DFT results

According to GGA-PBE, orthorhombic Ga$_{3}$AsSb$_{2}$ (Imm2) has a cell volume V of 333.7 Å³ and a number of formula units Z of 2.
At the r²SCAN level, Sc4AlInN6 (C2/m) shows a volume of the unit cell (24 atoms) of 266.3 Å³ and a volume per atom of 11.10 Å³.
At the PET-OMAD-S (machine-learned potential) level, orthorhombic TaMoCuPt (Pmmm) shows a unit cell volume (Z = 1) of 58.58 Å³.
According to MACE-MPA-0 (machine-learned potential), tetragonal Sc$_{3}$Zr (I4/mmm) has a unit cell volume (Z = 2) of 189.7 Å³ and a volume per atom of 23.72 Å³.
At the BLYP level, orthorhombic YBiOS$_{2}$ (Ima2) shows a cell volume V (Z = 4) of 448.8 Å³ and a volume per atom of 22.44 Å³.
At the PBE+D3(BJ) level, Sb2Te3 (C2/c) shows a unit cell volume (Z = 4) of 595.1 Å³.
At the HSE level, tetragonal Ca$_{2}$OPo (P4/nmm) shows a volume of the unit cell of 192.0 Å³, a number of atoms in the cell of 8 and a volume per atom of 24.00 Å³.
At the MACE-MPA-0 (machine-learned potential) level, orthorhombic TaNbC$_{2}$ (Pmm2) shows a volume of the conventional unit cell of 46.94 Å³ and a number of formula units Z of 1.
According to r²SCAN, orthorhombic Hf$_{6}$Zr$_{3}$N (Cmc2$_{1}$) has a unit cell volume of 832.4 Å³ and a number of atoms in the cell of 40.
According to PET-OMat-S (machine-learned potential), cubic BaHg (Pm$\bar{3}$m) has a unit cell volume of 75.35 Å³ and a number of atoms in the cell of 2.
According to r²SCAN, RuIr5 (Cmmm) has a volume of the unit cell of 168.8 Å³, a number of atoms in the cell of 12 and a volume per atom of 14.07 Å³.
At the r²SCAN level, hexagonal hafnium nitride (P$\bar{6}$m2) shows a volume of the conventional unit cell (Z = 1) of 23.63 Å³ and a volume per atom of 11.82 Å³.
At the MS1 level, orthorhombic Cs$_{2}$PdTe$_{2}$ (Immm) shows a volume of the conventional unit cell (Z = 2) of 397.5 Å³.
At the GGA-PBEsol level, SnSi2C3 (Imm2) shows a unit cell volume of 143.4 Å³ and a number of atoms in the cell of 12.
At the PET-OMat-S (machine-learned potential) level, tetragonal BaMnPBi (I4/mmm) shows a cell volume V of 440.4 Å³, a number of formula units Z of 4 and a volume per atom of 27.52 Å³.
At the r²SCAN level, orthorhombic CaAlSbO$_{4}$ (Pnma) shows a cell volume of 386.7 Å³ and a number of formula units Z of 4.